DFT results

Formula & Symmetry & Method & Result \\
\hline
θ-TaN & - & PET-OMat-S (machine-learned potential) & cell volume 21.92 Å³; number of atoms in the cell 2 \\
TiMnIrSn & F-43m & r2SCAN meta-GGA & unit cell volume (16 atoms) 237.7 Å³ \\
Cs3Ag3P2 (cesium silver phosphide) & Cmcm & r2SCAN meta-GGA & unit cell volume (Z = 4) 1040 Å³ \\
Ga2Al2SbAs3 & Amm2 & PET-OMat-S (machine-learned potential) & cell volume 404.1 Å³; number of atoms in the cell 16; volume per atom 25.25 Å³ \\
Zr2Ti4CuAgN2 & I4/mmm & HSE06 hybrid DFT & unit-cell volume 297.7 Å³; number of formula units Z 2 \\
thortveitite-type Lu2Si2O7 & - & r2SCAN meta-GGA & cell volume V 277.6 Å³; number of formula units Z 2 \\
LaPt4 intermetallic & I4/mmm & vdW-DF & volume of the conventional unit cell 205.4 Å³; number of formula units Z 2 \\
LaNi6Zn6 intermetallic & Immm & r2SCAN meta-GGA & volume of the conventional unit cell 352.6 Å³; number of formula units Z 2 \\
GaB4P5 & Cm & PET-MAD-S 1.6 (machine-learned potential) & conventional cell volume (20 atoms) 261.6 Å³ \\
Zn4P3 (zinc phosphide) & R-3m & rev-vdW-DF2 & cell volume (hexagonal axes) 350.3 Å³; number of formula units Z 3 \\
galena (PbS) & Fm-3m & DFT (PBEsol) & conventional cell volume 205.6 Å³; number of atoms in the cell 8; volume per atom 25.70 Å³ \\
InGa2S2 (indium gallium sulfide) & R3m & DFT (PBEsol) & unit-cell volume (hexagonal axes) 300.7 Å³; number of atoms in the cell 15 \\
sinoite (Si2N2O) & - & HSE06 hybrid DFT & unit cell volume 237.6 Å³; number of formula units Z 4 \\
Zr6Ni20P13 & P-6 & r2SCAN meta-GGA & unit cell volume 482.0 Å³; number of formula units Z 1 \\
Sc2RhZn intermetallic & Fm-3m & r²SCAN+rVV10 & unit cell volume (Z = 4) 276.3 Å³ \\
Ba2PbSrO4 (barium lead strontium oxide) & Cmmm & DFT-LDA & volume of the unit cell 293.7 Å³; number of atoms in the cell 16 \\